| crystal | symmetry | case | theory | remark | thermoelectric power (TEP) at 300 K with doping of 1e+18 per cubic centimetre [μV K⁻¹] | thermoelectric power (TEP) at 300 K with doping of 1e+19 per cubic centimetre [μV K⁻¹] | thermoelectric power (TEP) at 300 K with doping of 1e+20 per cubic centimetre [μV K⁻¹] | thermoelectric power (TEP) at 300 K with doping of 1e+21 per cubic centimetre [μV K⁻¹] |
|---|---|---|---|---|---|---|---|---|
| Bi3AsS6 | Cmc21 | electron carriers | r2SCAN + SOC | The undoped crystal's own electrons and holes change the coefficient by 10 μV/K or more up to 10¹⁸ per cm³ at 900 K, and the second set's often at heavier doping and lower temperature too. Those values hang on the gap, and on giving electrons and holes the same relaxation time. r2SCAN usually makes a gap too narrow. HSE06 gives these bands a gap of 1.38 eV | -637 | -438 | -241 | -50 |
| ordered GeSe0.75S0.25 | Pmn21 | electron carriers | HSE06 + SOC | - | -474 | -284 | -139 | -50 |
| Al2SeO6 | Pnnm | electron carriers | r2SCAN + SOC | - | -451 | -257 | -97 | -80 |
| Li2UMo2O10 | P-1 | electron carriers | HSE06 + SOC | The electrons are so heavy that they may hop rather than move in bands, which the calculation assumes | -748 | -549 | -350 | -142 |
| Tb2Ti2O7 | Fd-3m | valence-band holes | r2SCAN + SOC | - | 707 | 508 | 313 | 135 |
| GeSe2 | Fdd2 | valence-band holes | HSE06 + SOC | - | 671 | 473 | 282 | 117 |
| TlCl2 | I41/a | valence-band holes | r2SCAN + SOC | The holes are so heavy that they may hop rather than move in bands, which the calculation assumes | 731 | 532 | 334 | 134 |
| YAgW2O8 | C2/m | holes | r2SCAN + SOC | - | 695 | 497 | 299 | 103 |